With r²SCAN, we obtain for Cr4GaNiS8 (space group F-43m, #216) a cell volume per atom of 17.3 Å^3/atom. Calculations on Ag16Ca6N (space group Im-3m, #229) with r²SCAN yield a main component Vzz of the EFG tensor at Ca of -3.84 ×10²¹ V/m², an EFG asymmetry (Ca) of 0.00, a Ca quadrupolar coupling constant CQ (absolute value) of 3.78 MHz, a max. NQR freq. (Ca) of 0.811 MHz and a main component Vzz of the EFG tensor at N of 0.00 ×10²¹ V/m². With PBEsol, we obtain for Mg5SSe4 (space group Immm, #71) a total (electronic + ionic) dielectric constant of 17.4. With r²SCAN, we obtain for Ga4LaZn3 (space group P4/mmm, #123) an avg. Bader vol. (La) of 23.0 Å³, an avg. Bader vol. (Zn) of 17.0 Å³ and an avg. Bader vol. (Ga) of 19.0 Å³. Calculations on Ag2HfScSn2 (space group P3m1, #156) with r²SCAN yield an unscreened intraband plasma energy of 2.89 eV, a smallest principal Drude plasma energy ħω_p of 2.77 eV, a lowest plasmon energy of 13.29 eV, a solar absorptance at zero transmittance of 48 %, a fraction of daylight transmitted by a 10-nm-thick film of 24 % and a width of the hyperbolic region of 0.00 eV. Calculations on KNbO2 (space group P63/mmc, #194) (temperature: 300) with r²SCAN yield a c-axis κ_lat at 300 K from first-principles Boltzmann transport (r²SCAN) of 10.08 W m⁻¹ K⁻¹. With r²SCAN, we obtain for AlCuNiY (space group R3m, #160) a small-sphere absorption in water over the 400–700 nm range of 26 μm²/μm³ and a small-sphere absorption in water over the 700–1350 nm range of 6.2 μm²/μm³. With r²SCAN+rVV10, we obtain for MoC(10-11) deposited on CaGa2As2(10-14) (remark: this method failed a lab check: work of separation) an interfacial work of separation of 1.83 J/m2. Calculations on B6Fe21Ti2 (space group Fm-3m, #225) with r²SCAN yield a magnetization of 1.83 T and a spin polarisation at the Fermi level of -40 %. Calculations on CsGaO4Si (space group P63, #173) with r²SCAN yield a splitting of the top two valence bands of 0.00 eV. With r²SCAN, we obtain for Mn7Co (space group Im-3m) (remark: metallic, and in good metals electrons carry most of the heat) a Pugh's ductility index (B/G) of 1.54, a longitudinal wave velocity of 5.02 km s⁻¹, a vt of 2.97 km s⁻¹, a vm of 3.29 km s⁻¹, a TD of 407 K and a glass limit of κ_lat of 1.1 W m⁻¹ K⁻¹. Calculations on K4Np3PuS8 (space group R-3m, #166) with r²SCAN+rVV10 yield an electron effective mass of 6.00 m_e. Calculations on Ba5ClO12V3 apatite with r²SCAN yield a mean Ba on-site force constant of 94 N/m, a mean V on-site force constant of 823 N/m, a mean O on-site force constant of 219 N/m and a mean Cl on-site force constant of 45 N/m. With r²SCAN+U, we obtain for Ba6Ni7F26 (space group Immm) a hole effective density of states (Nv) at 300 K of 3.4e+20 per cm³, a splitting between the top valence band and the next same-spin band of 0.01 eV and an E_VBM − E_VBM(opposite spin) of 0.15 eV. Calculations on the V_Cu defect in CuP10 (space group P-1, #2) (site 2i at 0.23 0.12 0.47, in the growth that favours it most) with r²SCAN+rVV10 with HSE06 band edges (remark: further charges may be stable) yield a defect formation energy at mid-gap of 0.64 eV. With r²SCAN and r²SCAN+rVV10, we obtain for LaRbS4Si (space group Pnma, #62) (remark: has imaginary modes) an electronic contribution to the dielectric constant of 4.34, a refractive index of 2.08, a Δn of 0.239, a reflectance in the transparent region below the gap of 0.123, an αel of 23.2 Å³ per formula unit and a largest ωLO among the polar modes of 588 cm-1.